DFT results

compound & space group & functional & result \\
\hline
B5P2AsBiSb & P1 & HSE & unit cell volume (Z = 1) 145.4 Å³ \\
MgSc$_5$Pt$_4$ & P4/mmm, no. 123 & GGA-PBEsol & volume of the unit cell (10 atoms) 181.6 Å³; volume per atom 18.16 Å³ \\
Na$_3$SbSe$_3$ & P2$_1$3, no. 198 & PET-OMAD-S (machine-learned potential) & volume of the unit cell 704.1 Å³; number of atoms in the cell 28 \\
BaAgO$_2$ & Cmcm, no. 63 & GGA-PBE & volume of the conventional unit cell (Z = 4) 298.2 Å³ \\
NpS$_2$ & P-3m1, no. 164 & r²SCAN+rVV10 & unit cell volume 81.72 Å³; number of formula units Z 1 \\
LaFe$_{10}$Ga$_3$C & Fmm2, no. 42 & r²SCAN & volume of the conventional unit cell 1651 Å³; number of atoms in the cell 120 \\
Ti$_2$W$_2$C$_3$ & I4/mmm, no. 139 & vdW-DF-cx & unit cell volume 159.6 Å³; number of atoms in the cell 14 \\
TaNb2C2 & Immm & GGA-PBEsol & cell volume 128.1 Å³; number of atoms in the cell 10; volume per atom 12.81 Å³ \\
In$_4$P$_2$AsSb & P3m1, no. 156 & PET-OMat-S (machine-learned potential) & unit cell volume 237.2 Å³; number of formula units Z 1; volume per atom 29.65 Å³ \\
Mo$_4$S$_2$Se$_3$Te$_3$ & P3m1, no. 156 & rVV10 & unit cell volume (12 atoms) 268.7 Å³ \\
lithium hexafluoromanganate(IV) (Li$_2$MnF$_6$) & P4$_2$/mnm, no. 136 & PET-OMat-S (machine-learned potential) & cell volume (18 atoms) 193.0 Å³ \\
ordered Cd$_{0.25}$Zn$_{0.75}$Se & P-43m, no. 215 & PET-MAD-S 1.6 (machine-learned potential) & unit-cell volume (8 atoms) 193.4 Å³ \\
K5AgTe3 & P-62m & r²SCAN & volume of the conventional unit cell (9 atoms) 395.3 Å³; volume per atom 43.93 Å³ \\
BaTaS$_3$ & P6$_3$/mmc, no. 194 & vdW-DF3-opt2 & unit cell volume (Z = 2) 228.5 Å³; volume per atom 22.85 Å³ \\
silica (SiO$_2$) & P6$_3$22, no. 182 & r²SCAN+D3(BJ) & volume of the conventional unit cell 184.7 Å³; number of formula units Z 4 \\
Gd$_4$GaSbS$_9$ & Aea2, no. 41 & vdW-DF2 & unit-cell volume (Z = 8) 2960 Å³; volume per atom 24.67 Å³ \\